Compound	Space group	System	Method	Remark	Result
monoclinic Ba1 O8 P2 Pt1 (11-2)	C2/m	top layer O, then O and O, from the bulk band edges	HSE	-	surface IP 8.00 eV
trigonal Au1 Ba2	P-3m1	-	DFT-LDA	-	formation energy -0.48 eV/atom
Ag2B	Pnnm	-	r²SCAN	doubtful: it relaxed to a cell whose proportions differ from the given one's by over 8%	average DOS within approximately ±0.2 eV of the Fermi level 0.398 states/eV per atom
triclinic O5 Si1 V1 Zn1	P-1	at 300 K	r2SCAN+U	-	lattice thermal conductivity along the a axis within a single 100 nm grain 3.6 W m-1 K-1; lattice contribution to the thermal conductivity along b within one grain of size 100 nm 3.3 W m-1 K-1; intragranular κ_lat along the c axis (grain size 100 nm) 3.3 W m-1 K-1